DFT-r2SCAN run on Ca₂AlNbO₆ (C2/m, No. 12) finished: electron band mass = 1.40 mₑ
DFT-r2SCAN run on PdAg (Pmmn, No. 59) finished: unscreened free-carrier plasma energy ħω_p = 5.70 eV, minimum Drude plasma frequency over polarization directions = 5.61 eV, quasi-static Q_LSPR (−ε1/ε2) at 633 nm = 0.34, solar absorptance at zero transmittance = 37 %, visible transmittance T_vis at a film thickness of 10 nm = 27 %, hyperbolic spectral bandwidth Δ(ħω) = 0.00 eV
DFT-r2SCAN run on CaScS₂F (P4/nmm, No. 129), (100) surface, outermost layer CaScS₂F, subsurface CaScS₂F, from the bulk band edges finished: surface IP = 6.45 eV
DFT-PBEsol run on LaPdSiN (P4/nmm, No. 129) finished: bulk modulus B0 = 145 GPa
DFT-r2SCAN run on CaCrAl₁₁ (C2/m, No. 12) finished: total magnetic moment per atom = 0.00 μB per atom
DFT-r2SCAN run on LuFe2Si2 (I4/mmm) finished: total magnetic moment per atom = 0.99 μB per atom
DFT-r2SCAN run on Y₄Ti₃O₁₂ (P-1, No. 2) finished: electron Fröhlich coupling constant = 9.12, hole Fröhlich coupling constant = 5.76, effective longitudinal optical phonon frequency = 74 meV
DFT-r2SCAN run on Na₆HF₅ (C2/m, No. 12) finished: bulk/shear modulus ratio = 1.47, longitudinal elastic wave velocity (vl) = 5.89 km/s, shear wave velocity = 3.52 km/s, mean sound velocity vm = 3.90 km/s, Debye temperature = 502 K, glass limit of κ_lat = 1.3 W/(m K)
a hydrogen-like model (on r2SCAN+rVV10's band mass) run on PbCd₇Be₈Te₁₆ (P-4, No. 81), H in an interstitial position (remark: a hydrogen-like estimate) finished: acceptor CTL w.r.t. VBM = 0.05 eV, ionization energy of the deepest defect level, measured from the nearer band edge = 0.05 eV
r2SCAN+U run on Co3Mn3Sb2O16 (P1) finished: E_hull = 85 meV per atom, density = 5.53 g/cc, formation energy with SOC = -1.468 eV per atom
r2SCAN+rVV10 run on NaSr₂SbO (P4/mmm, No. 123) finished: electron band mass = 0.21 mₑ
DFT-r2SCAN run on Ti₄NbBi₄ (I4/m, No. 87), (110) surface, outermost layer Bi, subsurface Ti finished: on-site magnetic moment μ of the outermost Ti atoms = 0.20 Bohr magnetons
r2SCAN+U run on Mn₃GeO₄ (Pmn2₁, No. 31) finished: bulk/shear modulus ratio = 5.54, longitudinal elastic wave velocity (vl) = 4.83 km/s, shear wave velocity = 1.84 km/s, mean sound velocity vm = 2.09 km/s, Debye temperature = 259 K, glass limit of κ_lat = 0.82 W/(m K)
DFT-PBEsol run on TiCoRuAl (F-43m), (210) surface, no spin finished: vacuum work function = 4.12 eV
DFT-r2SCAN run on ScMoN₃ (Pmc2₁, No. 26) finished: electron band mass = 0.94 mₑ
HSE06 + SOC run on interface of GaAs with In₀.₂₅Al₀.₃₇₅Ga₀.₃₇₅As, (001) orientation, at the in-plane lattice constant of GaAs finished: conduction band discontinuity ΔEc (positive if higher in In₀.₂₅Al₀.₃₇₅Ga₀.₃₇₅As) = 0.110 eV, valence band discontinuity ΔEv (positive if higher in GaAs) = 0.103 eV, calculated bandgap of GaAs = 1.304 eV, calculated bandgap of In₀.₂₅Al₀.₃₇₅Ga₀.₃₇₅As = 1.517 eV
DFT-PBEsol run on ScGaN2 (R-3m), at 7.5 GPa finished: calculated direct band gap = 2.866 eV
r2SCAN+rVV10 run on RbCdAuS2 (Pcca) finished: vibrational contribution to the free energy at 50 K = 24 meV per atom, vibrational contribution to the free energy at 100 K = 16 meV per atom, vibrational contribution to the free energy at 200 K = -13 meV per atom, vibrational contribution to the free energy at 298 K = -53 meV per atom, vibrational contribution to the free energy at 600 K = -218 meV per atom, vibrational contribution to the free energy at 1000 K = -497 meV per atom
r2SCAN+U run on Nb₂VO₅ (Cmcm, No. 63) finished: density = 5.86 g/cc, ΔE vs. competing phases = 243 meV per atom, DOS at the Fermi level = 0.27 per eV per atom
DFT-r2SCAN run on NaLi₂TcO₄ (I-42m, No. 121) finished: principal component of the electric field gradient at the sodium site = 0.94 ×10²¹ V/m², asymmetry parameter η of the Na EFG tensor = 0.00, magnitude of CQ(Na) = 2.37 MHz, maximum sodium nuclear quadrupole resonance (NQR) frequency = 1.18 MHz, principal component of the electric field gradient at the lithium site = 0.24 ×10²¹ V/m², asymmetry parameter η of the Li EFG tensor = 0.01
DFT-r2SCAN run on TiCu2Al (F-43m) finished: lowest zone-center optical phonon frequency (negative if imaginary) = 170.4 cm-1, λ = 0.414, average distance an electron travels between collisions at 300 K = 4.304 nm
DFT-r2SCAN run on BaPdF₄ (I4/mcm, No. 140) finished: maximum phonon frequency = 558 cm-1, highest Γ-point LO phonon wavenumber = 557 cm-1, DOS-weighted average phonon frequency ωav = 229 cm-1, Debye temperature from the mean lattice vibrational frequency = 440 K, widest gap in the phonon density of states = 121 cm-1, E_ZPE = 42.6 meV per atom
r2SCAN+rVV10 run on Ca3AuSn3Bi2 (P-62m) finished: shortest Au–Sn bond length = 2.90 angstrom, shortest Ca–Au bond length = 3.15 angstrom, shortest Sn–Bi bond length = 3.22 angstrom
rigid-ion Morse (force field) run on ilmenite-type ZnSiO3 (R-3), -2.25% uniaxial strain along [1-100], other dimensions held finished: lowest zone-center optical phonon frequency (negative if imaginary) = 165.2 cm-1